1. HfZrNi2Cu2Al2 in P-4m2: r2SCAN energy above the hull (EAH) 18 meV/atom, energy of cohesion 5.06 eV atom⁻¹, N(EF) 0.39 per eV per atom, unrenormalized Sommerfeld coefficient γ0 7.28 mJ/(mol K²), ρ_calc 8.24 g cm⁻³, formation energy per atom including spin-orbit coupling -0.515 eV atom⁻¹
2. ErRh4B4 in I41/acd: r2SCAN energy above the hull (EAH) 21 meV/atom, N(EF) 0.52 per eV per atom, unrenormalized Sommerfeld coefficient γ0 11.07 mJ/(mol K²), ρ_calc 9.98 g cm⁻³
3. orthorhombic CaGaGe in Pnma: r2SCAN energy above the hull (EAH) 81 meV/atom, energy of cohesion 3.47 eV atom⁻¹, N(EF) 0.27 per eV per atom, unrenormalized Sommerfeld coefficient γ0 1.92 mJ/(mol K²), ρ_calc 4.67 g cm⁻³
4. tetragonal HfPd8 in I4/mmm, +2% uniaxial strain along [001]: PBEsol+DMFT coefficient of the T-linear term in the electronic heat capacity 13.662 mJ/(mol K²)